DFT results

With GGA-PBEsol, we obtain for ZrPdSi (#62) a volume of the conventional unit cell of 193.0 Å³, a number of formula units Z of 4 and a volume per atom of 16.08 Å³.
With r2SCAN+rVV10, we obtain for Na2TaNbO6 (R3) a volume of the conventional unit cell (hexagonal axes) of 353.1 Å³, a number of formula units Z of 3 and a volume per atom of 11.77 Å³.
With PET-OMAD-S (machine-learned potential), we obtain for δ′-NbN (P63/mmc) a unit cell volume (4 atoms) of 41.81 Å³ and a volume per atom of 10.45 Å³.
With MACE-MPA-0 (machine-learned potential), we obtain for Ca4PBr5 (#12) a unit cell volume (Z = 2) of 638.6 Å³.
With WC, we obtain for CsCuSe (#63) a unit cell volume (Z = 4) of 476.1 Å³.
Calculations on Ba3Fe4Ru2Ge6 (#139) with r²SCAN yield a volume of the unit cell of 645.6 Å³, a number of atoms in the cell of 30 and a volume per atom of 21.52 Å³.
With r²SCAN, we obtain for In5PAs4 (#119) a unit-cell volume of 558.5 Å³ and a number of formula units Z of 2.
Calculations on Ti2NiAl3 (P63/mmc) with r²SCAN (remark: doubtful) yield a conventional cell volume of 177.9 Å³ and a number of atoms in the cell of 12.
Calculations on AuSn2Sb2 (#41) with PET-OMat-S (machine-learned potential) yield a conventional cell volume of 535.7 Å³, a number of formula units Z of 4 and a volume per atom of 26.78 Å³.
Calculations on BaCa5Au6 (#10) with r²SCAN yield a volume of the conventional unit cell of 298.0 Å³ and a number of formula units Z of 1.
Calculations on In2BAl2P5 (#119) with GGA-PBEsol yield a cell volume (20 atoms) of 404.6 Å³ and a volume per atom of 20.23 Å³.
Calculations on Mn2PtNi9 (#123) with MACE-MPA-0 (machine-learned potential) yield a volume of the unit cell of 140.4 Å³ and a number of atoms in the cell of 12.
Calculations on InP (I4/mcm) with GGA-PBEsol yield a unit cell volume (16 atoms) of 321.8 Å³.
With r²SCAN, we obtain for BaTe3 (P-421m) a conventional cell volume (Z = 2) of 289.5 Å³.
With vdW-DF-cx, we obtain for CuGaI4 (#12) a cell volume of 370.5 Å³, a number of atoms in the cell of 12 and a volume per atom of 30.88 Å³.
With r²SCAN, we obtain for CeTa3O9 (#47) a volume of the conventional unit cell of 364.5 Å³ and a number of formula units Z of 2.
Calculations on Ti2InS3 (#164) with PET-OMat-S (machine-learned potential) yield a unit cell volume of 116.6 Å³ and a number of atoms in the cell of 6.
Calculations on Mn5O8 (#12) with r2SCAN+U yield a unit cell volume of 273.3 Å³ and a number of atoms in the cell of 26.
With SevenNet-l3i5 (machine-learned potential), we obtain for HfW5N6 (#162) a unit-cell volume of 125.6 Å³ and a number of atoms in the cell of 12.
With PET-OMat-S (machine-learned potential), we obtain for MnCoB2 (Pmc21) a cell volume V of 64.32 Å³ and a number of formula units Z of 2.
Calculations on HfZrCr4 (#164) with HSE yield a volume of the unit cell of 175.1 Å³ and a number of formula units Z of 2.
Calculations on SrNiAlGe2 (#107) with r2SCAN+rVV10 yield a volume of the conventional unit cell (Z = 2) of 189.1 Å³.
Calculations on Sc3InN4 (#139) with GGA-PBEsol yield a cell volume (16 atoms) of 184.9 Å³.
With r²SCAN, we obtain for Co2CrO6 (#12) a unit cell volume (18 atoms) of 166.7 Å³ and a volume per atom of 9.260 Å³.